[LDA] CdTi2 (#194): magnetic moment per atom = 0.0 Bohr magnetons per atom
[r2SCAN+rVV10] SnLaSe (#139): mean imaginary dielectric constant ε₂ due to interband transitions at wavelengths of 800 to 2500 nm = 8.3
[r2SCAN+U] BaFe2(SeO3)4 (P2/c) (remark: without LO-TO splitting): top zone-centre optical mode = 849 1/cm
[r2SCAN shifted to the HSE06 gap] Li2PbMgCl6 (R3): static refractive index n(0) = 1.84, high-frequency dielectric constant ε_∞ = 3.39, n(589 nm) = 1.88, optical birefringence (λ → ∞) = 0.019, Δn(589 nm) = 0.020, V_d = 29
[r2SCAN] Cu1.25In0.75O (Pn-3m), random alloy (remark: The cell didn't keep the structure that is given, since its atoms moved up to 2.3 Å from their sites and it was strained by 8%, so its values are those of a distorted form): E_form = -0.5 eV per atom
[PET-OMAD-S (machine-learned potential)] CuAsSe4 (#12), strained +1.8% in shear between [100] and [010]: strain energy = -4.502 meV atom⁻¹, stress in shear = -0.367 GPa
[r2SCAN+SOC] InCu2 (#15), biaxially strained by +1.2% in the (010) plane: calculated band gap E_g = 0.0 eV
[r2SCAN+rVV10] SnAg2TeS2 (#44): B/G ratio = 4.68, longitudinal elastic wave velocity (v_l) = 3.49 km s⁻¹, speed of sound (transverse waves) = 1.42 km s⁻¹, mean sound velocity v_m = 1.61 km s⁻¹, characteristic Debye temperature Θ = 160 K, minimum lattice thermal conductivity κ_min = 0.39 W/m-K
[r2SCAN+rVV10] K5O2Br3 (#12): E_form = -1.6 eV per atom
[HSE06+SOC] PtSnS (Pca21): ratio of electrical conductivity to relaxation time at 600 K without doping = 0.00038 ×10¹⁸ per Ω m s, ratio of electrical conductivity to relaxation time at 900 K without doping = 0.022 ×10¹⁸ per Ω m s
[r2SCAN+rVV10] film of LiBr(100) on orthorhombic CsPbBr3(010): separation work = 0.237 J m⁻², shortest interfacial contact distance = 2.62 angstrom, potential step due to the interface dipole = -0.0141 eV
[HSE06+SOC] ZrGeTe (#129): intrinsic Seebeck coefficient at 900 K with DOS scattering = 17 μV K⁻¹
[r2SCAN+rVV10] Bi3Sn3La8 (#5) (remark: metallic, and in good metals electrons carry most of the heat): B/G ratio = 1.96, longitudinal elastic wave velocity (v_l) = 3.46 km s⁻¹, speed of sound (transverse waves) = 1.91 km s⁻¹, mean sound velocity v_m = 2.12 km s⁻¹, characteristic Debye temperature Θ = 196 K, minimum lattice thermal conductivity κ_min = 0.39 W/m-K
[r2SCAN+rVV10] HfAg2Ba2Se5 (#12): average phonon frequency of the Ag atoms = 74 1/cm, average phonon frequency of the Ba atoms = 90 1/cm, average phonon frequency of the Hf atoms = 95 1/cm, average phonon frequency of the Se atoms = 134 1/cm
[r2SCAN+SOC] AgPd3 (#44): spin magnetization = 0.13 T
[r2SCAN shifted to the HSE06 gap] KSb4F13 (#82): ordinary index n_o at 589 nm (E ⊥ c) = 1.65, index of refraction for c-polarized light (589 nm) = 1.68